Formula & Method & Result \\
\hline
GaF3(10-14) covered by Ti3Se4(10-10) & r2SCAN+rVV10 & shortest nearest-neighbour distance across the interface 2.04 angstrom; interfacial dipole shift -2.40 eV \\
SiC(100) (F-43m) covered by tetragonal YSi2(001) & r2SCAN+rVV10 & shortest nearest-neighbour distance across the interface 1.87 angstrom \\
C2/c Cu6Sn5(110) on I4/m Ga2Te5(101) & r2SCAN+rVV10 & shortest nearest-neighbour distance across the interface 2.46 angstrom \\
BaSnO3(110) covered by SiO2(100) (P41212) & r2SCAN+rVV10 & shortest nearest-neighbour distance across the interface 1.62 angstrom; interfacial dipole shift 1.77 eV \\
YOF(0001) covered by Ni3B(010) & r2SCAN+rVV10 & shortest nearest-neighbour distance across the interface 1.98 angstrom; interfacial dipole shift 0.94 eV \\
Si(111) covered by TiO2(101) (I41/amd), fit 2 & r2SCAN+rVV10 & shortest nearest-neighbour distance across the interface 1.69 angstrom \\
Fm-3m Al(110) on Cmm2 V2MoO8(010) & r2SCAN+rVV10 & shortest nearest-neighbour distance across the interface 1.87 angstrom; interfacial dipole shift -1.83 eV \\
NdOBr(001) covered by BP(100) & r2SCAN+rVV10 & shortest nearest-neighbour distance across the interface 3.30 angstrom \\
Fm-3m Pt(100) on P-1 HfZrO4(101) [baddeleyite (-101)] & r2SCAN+rVV10 & shortest nearest-neighbour distance across the interface 1.97 angstrom; interfacial dipole shift 0.874 eV \\
Sr2TiO4(001) covered by TiN(100) & r2SCAN+rVV10 & shortest nearest-neighbour distance across the interface 1.91 angstrom; interfacial dipole shift 1.36 eV \\
As2Te3(100) covered by In(101) & r2SCAN+rVV10 & shortest nearest-neighbour distance across the interface 2.84 angstrom; interfacial dipole shift -0.41 eV \\
rhombohedral InSe(0001) covered by LiPb(11-20) & r2SCAN+rVV10 & shortest nearest-neighbour distance across the interface 2.69 angstrom; interfacial dipole shift -0.44 eV \\